compound, space group, system, functional, result
FeIr3Ta2, "Cmmm, #65", -, PET-OMat-S (machine-learned potential), bulk modulus B 274 GPa
AgAsO4Sr, "Cmcm, #63", conduction electrons, r2SCAN with spin–orbit coupling, Seebeck coefficient at 600 K and a carrier concentration of 1e+18 cm⁻³ -462 uV/K; Seebeck coefficient at 600 K and a carrier concentration of 1e+19 cm⁻³ -268 uV/K; Seebeck coefficient at 600 K and a carrier concentration of 1e+20 cm⁻³ -103 uV/K
CdIn4As4Se, R3m, "Se vacancy, in the growth that favours it most", r2SCAN+rVV10 with HSE06 band edges, "defect formation energy ΔHD,q (q = +2, EF = EV) 1.27 eV; defect formation energy ΔHD,q (q = +1, EF = EV) 1.52 eV; defect formation energy ΔHD,q (q = 0, EF = EV) 1.41 eV; defect formation energy ΔHD,q (q = -1, EF = EV) 2.48 eV"
Sr5Ga2Sn5, C2/m, -, r2SCAN meta-GGA, bulk resistivity times mean free path along the axis where the product is largest 150 ×10⁻¹⁶ Ω m²